hybrid DFT (HSE06) gives Bi3SbS6 (P2_1/m) a calculated band gap of 1.85 eV.

DFT (r2SCAN) gives PbSi7P10 (P1) a normalized first moment of the occupied P 3p projected density of states about the VBM of -3.04 eV.

DFT (r2SCAN) predicts that Ca5Sn3O (I4/mcm) has a bulk modulus of 37 GPa.

DFT (r2SCAN) predicts that Sr3C (Cmme) (at 0.5 GPa) has a density of states within about 0.2 eV of the Fermi energy of 0.998 states/eV per atom.

DFT (r2SCAN) predicts that BaNiIrCu (R3m) has a Ni quadrupolar coupling constant CQ (absolute value) of 30.1 MHz, a highest nuclear quadrupole resonance frequency of nickel of 15.0 MHz, a copper electric field gradient (Vzz) of 3.73 ×10²¹ V/m², a copper electric field gradient (EFG) asymmetry parameter of 0.00, a Cu quadrupolar coupling constant CQ (absolute value) of 19.9 MHz and a highest nuclear quadrupole resonance frequency of copper of 9.93 MHz.

DFT (r2SCAN) gives Sc5As2Se (Pnma) a ρ × λ (worst axis) of 51.8 ×10⁻¹⁶ Ω m².

DFT (r2SCAN) predicts that CaAu8 (I4/mmm) has a mean net atomic charge of Ca from Bader analysis of 1.41 e and a mean net atomic charge of Au from Bader analysis of -0.18 e.

r2SCAN+rVV10 predicts that La3Si3Cl2 (C2/m) has a ⟨ε2^inter⟩ (800–2500 nm) of 11.

DFT (r2SCAN) predicts that a (10-11) slab of CaCu5-type YbNi5 (top layer half a layer of Ni, then YbNi2) has an electron work function of 3.89 eV.

r2SCAN with HSE06 band edges gives F(O) in SrBiO2Br (Cmcm) (remark: further charges may be stable) a photoluminescence linewidth at 300 K for recombination of a valence-band hole with the defect in charge state 0 of 0.65 eV.

DFT (r2SCAN) predicts that Zr2Ti3Ni2 (C2/m) has a ⟨ε2^inter⟩ (800–2500 nm) of 46.

r2SCAN with spin–orbit coupling gives electrons in HoBi (Fm-3m) (remark: The undoped crystal's own electrons and holes change the coefficient by 10 μV/K or more up to 10²¹ per cm³ at 300 K, up to 10²¹ at 600 K and up to 10²¹ at 900 K, and the second set's often at heavier doping and lower temperature too. Those values hang on the overlap, and on giving electrons and holes the same relaxation time. r2SCAN can close a real gap. In the DFT code and without spin-orbit coupling, HSE06 gives these bands no gap) a Seebeck coefficient α for a doping density of 1e+18/cm³ at 300 K of -6 μV/K, a Seebeck coefficient α for a doping density of 1e+19/cm³ at 300 K of -6 μV/K, a Seebeck coefficient α for a doping density of 1e+20/cm³ at 300 K of -7 μV/K and a Seebeck coefficient α for a doping density of 1e+21/cm³ at 300 K of -8 μV/K.

DFT (r2SCAN) predicts that K3Li2AuF9 (C2/m) has a net magnetic moment μ of 0.00 μ_B/atom.

DFT (r2SCAN) gives In4GaSn (C2/m) an unscreened plasma energy of the conduction electrons of 5.51 eV, a lowest of the three principal unscreened plasma energies of 4.93 eV, a lowest plasmon energy ħω_pl of 11.65 eV, a −ε′/ε″ (633 nm) of 1.2, a percentage of solar radiation absorbed by an opaque slab of 18 % and a daylight transmittance of a 10 nm film of 12 %.

r2SCAN+rVV10 gives HgSbP (P3m1) a shortest Sb–P bond length of 2.65 Å and a shortest Hg–P bond length of 2.93 Å.

r2SCAN+rVV10 shifted to the HSE06 gap gives elpasolite Cs2KScCl6 an energy at which direct absorption first reaches 10 per micrometre of 6.02 eV, a coefficient of direct absorption for 589 nm light of 0.00 per μm and a theoretical maximum power conversion efficiency of a 0.5 μm thick solar cell from direct absorption of 0.0 %.